r²SCAN gives O12Rb2Te3Zr (R-3m, No. 166) a unit cell volume (hexagonal axes) of 823.0 Å³ and a number of formula units Z of 3.
PET-MAD-S 1.6 (machine-learned potential) gives MgRhZr2 (P4mm, No. 99) a unit cell volume (Z = 1) of 78.81 Å³ and a volume per atom of 19.70 Å³.
r²SCAN predicts that AgAu3Hf2 (P4mm, No. 99) has a cell volume of 110.2 Å³ and a number of formula units Z of 1.
AM05 gives AgCsSe2Zn (I-4m2, No. 119) a volume of the conventional unit cell (10 atoms) of 264.4 Å³.
r²SCAN+D3(BJ) gives C10H7Sb3 (P-1) a volume of the unit cell of 603.3 Å³ and a number of atoms in the cell of 40.
r²SCAN gives Cs4PbNp3O12 (Im-3m) a unit-cell volume of 696.4 Å³, a number of atoms in the cell of 40 and a volume per atom of 17.41 Å³.
GFN1-xTB (tight binding) predicts that cubic aluminum phosphide has a conventional cell volume of 172.0 Å³ and a number of formula units Z of 4.
PBE gives Bi2Br3GaLa (P4/mmm, No. 123) a volume of the unit cell of 247.0 Å³ and a number of atoms in the cell of 7.